Computed values

* Ag₂BaSiO₄ [No. 23]: DFT-r2SCAN E_hull 65 meV/atom, atomisation energy per atom 4.99 eV atom⁻¹, crystallographic density D_x 6.28 g/cc
* Mg₃Rb₂GeAs₄ [No. 21]: r²SCAN+rVV10 E_hull 10 meV/atom, atomisation energy per atom 3.01 eV atom⁻¹, crystallographic density D_x 3.81 g/cc